First-principles data

Bi5MnFe4O15 (space group P1) by r2SCAN+U shifted to the HSE06 gap → principal refractive index at 589 nm (30° from a) 2.46, RI at 589 nm (vibration direction 21° from b) 2.56, refractive index n for 589 nm light polarised at 26° to the c axis 2.57
MgGe2VO6 (space group P2_1/c) by r2SCAN+U shifted to the HSE06 gap → index of refraction for b-polarized light (589 nm) 1.86, 589 nm index of refraction with vibration direction nearly normal to (001) 1.86, principal refractive index at 589 nm (3° from a) 1.90
GdZn3As3 (space group P6_3/mmc) by r2SCAN shifted to the HSE06 gap → ordinary index no at 589 nm (E ⊥ c) 4.55, index of refraction along c at a wavelength of 589 nm 5.09
Cs2Zn3Se4 (space group Ibam) by r2SCAN+rVV10 shifted to the HSE06 gap → n (E ∥ a, λ = 589 nm) 2.39, index of refraction for b-polarized light (589 nm) 2.38, index of refraction along c at a wavelength of 589 nm 2.31
C6H14N8O2 (space group C2/c) by r2SCAN+rVV10 shifted to the HSE06 gap → refractive index n for 589 nm light polarised nearly normal to the b–c plane 1.49, refractive index n for 589 nm light polarised at 6° to the c axis 1.71, index of refraction for b-polarized light (589 nm) 1.72
Na6Mn2V4O15 (space group P2/c) by r2SCAN+U shifted to the HSE06 gap → principal refractive index at 589 nm (20° from a) 1.97, refractive index n for 589 nm light polarised at 19° to the c axis 2.04, index of refraction for b-polarized light (589 nm) 2.06
Cu2SnS2 (space group Pm) by r2SCAN shifted to the HSE06 gap → principal refractive index at 589 nm (42° from a) 3.71, index of refraction for b-polarized light (589 nm) 3.75, refractive index n for 589 nm light polarised at 23° to the c axis 3.89
KSn4(PO4)3 (space group R3c) by r2SCAN shifted to the HSE06 gap → ordinary index no at 589 nm (E ⊥ c) 1.87, index of refraction along c at a wavelength of 589 nm 1.86
NiSnF6 (space group R-3) by r2SCAN+U shifted to the HSE06 gap → ordinary index no at 589 nm (E ⊥ c) 1.51, index of refraction along c at a wavelength of 589 nm 1.52
Rb2MgH2F2 (space group I4/mmm) by r2SCAN shifted to the HSE06 gap → ordinary index no at 589 nm (E ⊥ c) 1.61, index of refraction along c at a wavelength of 589 nm 1.57
CeNCl (space group P4/nmm) by r2SCAN shifted to the HSE06 gap → ordinary index no at 589 nm (E ⊥ c) 3.21, index of refraction along c at a wavelength of 589 nm 2.90
BaAgCuF6 (space group P312) by r2SCAN shifted to the HSE06 gap → ordinary index no at 589 nm (E ⊥ c) 0.35, index of refraction along c at a wavelength of 589 nm 1.56